Calculations on Sc32SiSb31 [Im-3m] with DFT-PBEsol yield a mass density of 6.00 g/cm^3, an E_hull (compound itself excluded from the hull) of 326 meV atom⁻¹ and an electronic DOS g(E_F) of 1.17 per eV per atom. Calculations on a MgHfO2(OH)2(001) slab [P2_1/c] with r2SCAN+rVV10 yield a VBM depth below vacuum of 6.6 eV. Calculations on Ca4RhSb [C2/c] with DFT-r2SCAN yield a magnetic moment per atom of 0.0 μ_B/atom. With PET-OMat-S+D3(BJ) (machine-learned potential), we obtain for BiTeS2 [C2] a lowest zone-center optical phonon frequency (negative if imaginary) of 31.37 cm⁻¹.